Calculated properties

| compound | symmetry | case | functional | DOS near EF (about ±0.4 eV) [states/eV per atom] |
|---|---|---|---|---|
| D022 VAl3 | I4/mmm | Zr substituting for Al (site 2 of 2), 6.67% Zr | DFT-LDA | 0.498 |
| Mg4Ag6InHg | P2/m | - | GGA-PBEsol | 0.241 |